* CrNiRh2 in No. 123: r²SCAN absorption of a small sphere in water (400 to 700 nm) 7.9 μm²/μm³, absorption of a small sphere in water (700 to 1350 nm) 3.5 μm²/μm³
* Ti4TaC5 in I4/m: r²SCAN absorption of a small sphere in water (400 to 700 nm) 9.4 μm²/μm³, absorption of a small sphere in water (700 to 1350 nm) 7.9 μm²/μm³
* LaRhAs2 in No. 63: r²SCAN absorption of a small sphere in water (400 to 700 nm) 16 μm²/μm³, absorption of a small sphere in water (700 to 1350 nm) 7.2 μm²/μm³
* LaCr4N4 in No. 87: r²SCAN absorption of a small sphere in water (400 to 700 nm) 16 μm²/μm³, absorption of a small sphere in water (700 to 1350 nm) 4.7 μm²/μm³
* SrPdBi in No. 109: r²SCAN+rVV10 absorption of a small sphere in water (400 to 700 nm) 21 μm²/μm³, absorption of a small sphere in water (700 to 1350 nm) 11 μm²/μm³
* La3ScIn4 in No. 123: r²SCAN absorption of a small sphere in water (400 to 700 nm) 18 μm²/μm³, absorption of a small sphere in water (700 to 1350 nm) 4.8 μm²/μm³
* Zr4Al2S in No. 12: r²SCAN absorption of a small sphere in water (400 to 700 nm) 16 μm²/μm³, absorption of a small sphere in water (700 to 1350 nm) 6.0 μm²/μm³
* V4WIr5 in No. 123: r²SCAN absorption of a small sphere in water (400 to 700 nm) 7.5 μm²/μm³, absorption of a small sphere in water (700 to 1350 nm) 4.5 μm²/μm³